First-principles data

r2SCAN with HSE06 band edges run on lithium peroxide in C2/m, H_i center (remark: further charges may be stable) finished: unpaired electrons (charge 0) = 1, unpaired electrons (charge -1) = 0.00
r²SCAN run on Pu2C3-type yttrium sesquicarbide, dilute Cu impurity (remark: it replaces C) finished: heat of solution at saturation = 1.78 eV, change of volume = 8.0 Å³ per solute atom, strongest binding with a neighbouring vacancy = 2.13 eV